Crystal, Space group, System, Method, Remark, Result
Y6RuIn3 intermetallic, P2_1/m, -, r2SCAN, -, theoretical bandgap 0.00 eV
C2 N5 Zr7, P-1, -, SCAN+rVV10, -, electronic density of states near the Fermi level (within about 0.4 eV) 0.285 states/eV per atom
Ba2PdAl3 intermetallic, P6_3/mmc, -, r2SCAN, -, shortest Al–Al bond length 2.67 angstrom; nearest-neighbour Pd–Al distance 2.72 angstrom; nearest-neighbour Ba–Al distance 3.39 angstrom
PdCuAg intermetallic, Cmcm, -, r2SCAN, -, average atomic basin volume of palladium from Bader analysis 16.5 Å³; average atomic basin volume of copper from Bader analysis 11.4 Å³; average atomic basin volume of silver from Bader analysis 15.9 Å³
hexagonal trititanium aluminide (0001) on a cubic Mg3NF3 (100) substrate, -, -, r2SCAN+rVV10, this method failed a lab check: work of separation, interface separation energy 1.39 J m⁻²
Sm3GaO6 (samarium gallium oxide), Cmc2_1, (110) surface, band alignment in G0W0 (on r2SCAN's bands), 4f levels left out, surface G₀W₀ ionization energy (IE) of the lowest-energy facet 6.60 eV; depth of the G0W0 conduction band minimum below the vacuum level at the most stable surface 0.74 eV
C11H14ClN3O2S, P-1, -, r2SCAN+rVV10, -, stiffness matrix element C11 29.0 GPa; stiffness matrix element C12 11.5 GPa; stiffness matrix element C13 5.9 GPa; stiffness matrix element C22 16.2 GPa; stiffness matrix element C23 3.9 GPa; stiffness matrix element C33 39.2 GPa
In2Te2S, Imm2, "(130) surface, ending in In over Te, from the bulk band edges", r2SCAN+rVV10, -, valence band maximum below the vacuum level 6.31 eV
Al3 O14 Si2 Sr3 Ta1, P321, "gap: HSE06, wavelength: 470, thickness: 500", "r2SCAN with independent particles and HSE06's gap, where absorption reaches 1 per μm", "by direct transitions alone, 0.05 eV above the indirect gap", photon energy at which the absorption coefficient reaches 1 μm⁻¹ 6.51 eV
Al1 As2 In3 Sb2, P3m1, -, r2SCAN+D3(BJ), -, theoretical bandgap 0.00 eV
FeRuSi2 (iron ruthenium silicide), P4/mmm, -, r2SCAN, -, nearest-neighbour Fe–Si distance 2.41 angstrom; nearest-neighbour Ru–Si distance 2.50 angstrom
MgIn4SnS8, R3m, at 300 K, r2SCAN, -, phonon frequency below which 50% of the heat is carried 30 1/cm; phonon frequency below which 90% of the heat is carried 80 1/cm